{"formula": "monoclinic Ni5PtMn4", "sg": "C2/m, #12", "xc": "BEEF-vdW", "remark": "another spin order may be lower", "total spin moment per formula unit [μB]": 17.5}
{"formula": "rhombohedral PbF3", "sg": "R-3, #148", "xc": "HSE06+D3", "total spin moment per formula unit [μB]": 0.00}
{"formula": "hexagonal CdSb2O6", "sg": "P6_3/mcm, #193", "xc": "r²SCAN", "total spin moment per formula unit [μB]": 0.00}
{"formula": "hexagonal RuZrAs", "xc": "GGA-PBEsol", "total spin moment per formula unit [μB]": 0.00}
{"formula": "rhombohedral VBiF6", "sg": "R-3, #148", "xc": "AM05", "remark": "another spin order may be lower", "total spin moment per formula unit [μB]": 2.0}
{"formula": "rhombohedral RhNaF6", "sg": "R-3, #148", "xc": "GGA-PBEsol", "remark": "other calculations of this phase find no net moment", "total spin moment per formula unit [μB]": 2.0}
{"formula": "cubic AuBa2P", "sg": "Fm-3m, #225", "xc": "r²SCAN+rVV10", "total spin moment per formula unit [μB]": 0.00}
{"formula": "monoclinic CuF2", "sg": "P2_1/c, #14", "xc": "r²SCAN", "total spin moment per formula unit [μB]": 0.00}
{"formula": "LiAgSe", "sg": "P4/nmm", "xc": "r²SCAN", "total spin moment per formula unit [μB]": 0.00}
{"formula": "cubic Mn23Ho6", "sg": "Fm-3m, #225", "xc": "r²SCAN", "remark": "4f moments left out", "total spin moment per formula unit [μB]": 34.87}
{"formula": "hexagonal NbRbSeS", "sg": "P6_3mc, #186", "xc": "r²SCAN+rVV10", "total spin moment per formula unit [μB]": 0.00}
{"formula": "FeBr2", "sg": "P-3m1", "xc": "optB88-vdW", "remark": "in its own antiferromagnetic order", "total spin moment per formula unit [μB]": 0.00}
{"formula": "orthorhombic Pt2Fe", "sg": "Immm, #71", "xc": "HSE", "remark": "doubtful: it relaxed to a cell whose proportions differ from the given one's by over 8%", "total spin moment per formula unit [μB]": 4.24}
{"formula": "orthorhombic MgBaS2", "sg": "Pnma, #62", "xc": "r²SCAN", "total spin moment per formula unit [μB]": 0.00}
{"formula": "tetragonal Fe2CrB2", "sg": "P4/mbm, #127", "xc": "GGA-PBE", "total spin moment per formula unit [μB]": 3.84}
{"formula": "Zr3Pb", "sg": "I4/mmm", "xc": "r²SCAN", "total spin moment per formula unit [μB]": 0.00}
{"formula": "orthorhombic Zn6Au2CoTa3", "sg": "Cmmm, #65", "xc": "optB86b-vdW", "remark": "not the ground state", "total spin moment per formula unit [μB]": 1.20}
{"formula": "K2MgNiF6", "sg": "P4/mmm", "xc": "r²SCAN", "total spin moment per formula unit [μB]": 0.00}
{"formula": "CoInF7", "sg": "Imm2", "xc": "r²SCAN+U+rVV10", "total spin moment per formula unit [μB]": 0.00}
{"formula": "1T-CrTe2", "xc": "rev-vdW-DF2", "total spin moment per formula unit [μB]": 2.42}
{"formula": "tetragonal ScCuBa2O4", "sg": "P4/mmm, #123", "xc": "r²SCAN+U+rVV10", "total spin moment per formula unit [μB]": 0.00}
{"formula": "trigonal CdLi2Se2", "sg": "P3m1, #156", "xc": "r²SCAN", "total spin moment per formula unit [μB]": 0.00}
{"formula": "cubic SnPtMn2", "sg": "F-43m, #216", "xc": "optPBE-vdW", "remark": "not the ground state", "total spin moment per formula unit [μB]": 6.91}
{"formula": "Sc3B4C", "sg": "R-3m", "xc": "r²SCAN", "total spin moment per formula unit [μB]": 0.00}
{"formula": "CaFe2O4", "sg": "P21/m", "xc": "r²SCAN+U", "total spin moment per formula unit [μB]": 0.00}
{"formula": "hexagonal FeNb2TaC2", "sg": "P6_3/mmc, #194", "xc": "GGA-PBE", "total spin moment per formula unit [μB]": 0.00}
{"formula": "Pd5Hg", "sg": "Cm", "xc": "r²SCAN", "remark": "the magnetic order is undecided", "total spin moment per formula unit [μB]": 0.98}
{"formula": "cubic MoNiKF6", "sg": "F-43m, #216", "xc": "r²SCAN+U", "total spin moment per formula unit [μB]": 5.00}
{"formula": "orthorhombic GaFeCsF6", "sg": "Imma, #74", "xc": "r²SCAN", "total spin moment per formula unit [μB]": 0.00}
{"formula": "triclinic SnNH3ICl", "sg": "P-1, #2", "xc": "rev-vdW-DF2", "total spin moment per formula unit [μB]": 0.00}
{"formula": "tetragonal Os3TaZrSc", "sg": "P4mm, #99", "xc": "r²SCAN", "total spin moment per formula unit [μB]": 0.00}
{"formula": "tetragonal NbTiSb", "sg": "I4/mmm, #139", "xc": "GGA-PBE", "total spin moment per formula unit [μB]": 0.00}